1. BaCdPF [P4/nmm, No. 129]: r2SCAN meta-GGA calculated least direct gap 1.46 eV
2. SrV4O10 [P-1, No. 2]: r2SCAN+U calculated least direct gap 1.24 eV